First-principles data

monoclinic ScNbO4(010)/monoclinic LaVO4(001) | r²SCAN+rVV10 | work per unit area to separate the interface into two free surfaces 1.00 J/m² | shortest interfacial contact distance 2.18 Å | interface dipole barrier 0.52 eV
hexagonal Zn(0001)/hexagonal AlN(10-10) | r²SCAN+rVV10 (remark: this method failed a lab check: work of separation) | work per unit area to separate the interface into two free surfaces 1.33 J/m²